DFT results

Within r2SCAN+rVV10 with HSE06 band edges, a Se substitutional in fibrous red P (2i Wyckoff site with reduced coordinates (0.29, 0.37, 0.33)) is found to have an emission width at 300 K (electron capture at charge +1) of 0.41 eV.
Within r²SCAN, SrPd5Sn2 (Immm) is found to have a formation energy of -0.56 eV per atom.
Nb3GaSi (Pmc2_1) was studied in r²SCAN, where its density equals 7.67 g/cm³, its energy above competing phases equals 6 meV/atom, its cohesive energy equals 5.97 eV/atom and its states at Fermi level equals 0.31 per eV per atom.
Within r2SCAN+rVV10 with HSE06 band edges, a H interstitial defect in LaPS4 (I4_1/acd) (optimal growth conditions for forming the defect) (remark: further charges may be stable) is found to have a formation energy with Fermi level at valence band top (charge +1) of -0.42 eV, a formation energy with Fermi level at valence band top (charge 0) of 2.10 eV and a formation energy with Fermi level at valence band top (charge -1) of 4.38 eV.